NaTlO2 [R-3m, rhombohedral] by LDA → cell volume V (hexagonal axes, Z = 3) 154.2 Å³
K3Sb [P6_3/mmc, hexagonal] by GGA-PBEsol → unit cell volume (Z = 2) 332.1 Å³